Computed values

Crystal, Symmetry, Case, Theory, Remark, Mean ε_trans [%]
Al2PSb, P-4m2, +2.4% strain applied along the [110] axis, DFT (PBEsol), -, -0.784
B2AsSb, R3m, +0.75% strain applied along the [0001] axis, DFT (PBEsol), -, -0.091
MgZn2O3, I4/mmm, -1.5% strain applied along the [001] axis, DFT (PBEsol), doubtful, 0.538
Ti2CSn MAX phase, P63/mmc, +1% uniaxial strain along [0001], DFT (PBEsol), -, -0.207
WC-type molybdenum phosphide, -, -1% strain applied along the [11-20] axis, DFT (PBEsol), -, 0.252